r²SCAN gives rhombohedral Zr$_{4}$Co$_{3}$Rh in No. 166 an interband ε2 (0.5 eV) of 56, an interband ε2 (0.75 eV) of 30, an interband ε2 (1 eV) of 24, an interband ε2 (1.25 eV) of 17, an interband ε2 (1.5 eV) of 15 and an interband ε2 (2 eV) of 18. r²SCAN gives monoclinic ordered Li$_{3}$Mg$_{1.5}$Zn$_{0.5}$ in No. 11 an interband ε2 (3 eV) of 3.5 and an interband ε2 (5 eV) of 1.2. r²SCAN gives Ti2MnFe in P4/mmm an interband ε2 (0.5 eV) of 62, an interband ε2 (0.75 eV) of 29, an interband ε2 (1 eV) of 29, an interband ε2 (1.25 eV) of 22, an interband ε2 (1.5 eV) of 17 and an interband ε2 (2 eV) of 16. r²SCAN gives rhombohedral IrPt$_{3}$ in No. 166 an interband ε2 (3 eV) of 12 and an interband ε2 (5 eV) of 4.6. r²SCAN predicts that hexagonal ZrAu$_{3}$Al$_{2}$ in No. 194 has an interband ε2 (0.5 eV) of 51, an interband ε2 (0.75 eV) of 56, an interband ε2 (1 eV) of 49, an interband ε2 (1.25 eV) of 31, an interband ε2 (1.5 eV) of 26 and an interband ε2 (2 eV) of 18. r²SCAN predicts that orthorhombic YGe$_{2}$ in No. 65 has an interband ε2 (0.5 eV) of 49, an interband ε2 (0.75 eV) of 25, an interband ε2 (1 eV) of 23, an interband ε2 (1.25 eV) of 25, an interband ε2 (1.5 eV) of 23 and an interband ε2 (2 eV) of 15. r²SCAN gives orthorhombic YAgZn$_{10}$ in No. 47 an interband ε2 (0.5 eV) of 75, an interband ε2 (0.75 eV) of 43, an interband ε2 (1 eV) of 32, an interband ε2 (1.25 eV) of 30, an interband ε2 (1.5 eV) of 25 and an interband ε2 (2 eV) of 28. r²SCAN+rVV10 gives orthorhombic La$_{3}$ScTe$_{4}$ in No. 65 an interband ε2 (3 eV) of 2.7 and an interband ε2 (5 eV) of 8.4. r²SCAN predicts that hexagonal YMgZn$_{2}$ in No. 194 has an interband ε2 (3 eV) of 15 and an interband ε2 (5 eV) of 4.9. r²SCAN gives tetragonal Y$_{4}$Ru$_{3}$Rh in No. 123 an interband ε2 (3 eV) of 9.4 and an interband ε2 (5 eV) of 10. r²SCAN predicts that HfPo in P63/mmc has an interband ε2 (3 eV) of 14 and an interband ε2 (5 eV) of 8.6. r²SCAN predicts that IrPdP in P4/nmm has an interband ε2 (3 eV) of 13 and an interband ε2 (5 eV) of 9.3. r²SCAN predicts that tetragonal Y$_{2}$ScPd$_{5}$Al$_{2}$ in No. 127 has an interband ε2 (3 eV) of 7.2 and an interband ε2 (5 eV) of 8.0. r²SCAN gives rhombohedral Zn$_{6}$InGa$_{8}$ in No. 148 an interband ε2 (3 eV) of 9.4 and an interband ε2 (5 eV) of 1.9. r²SCAN predicts that trigonal Ba$_{3}$Sr$_{2}$In$_{4}$ in No. 164 has an interband ε2 (3 eV) of 7.0 and an interband ε2 (5 eV) of 3.5. r²SCAN gives monoclinic La$_{8}$AuGa$_{2}$ in No. 12 an interband ε2 (0.5 eV) of 97, an interband ε2 (0.75 eV) of 64, an interband ε2 (1 eV) of 47, an interband ε2 (1.25 eV) of 39, an interband ε2 (1.5 eV) of 35 and an interband ε2 (2 eV) of 24.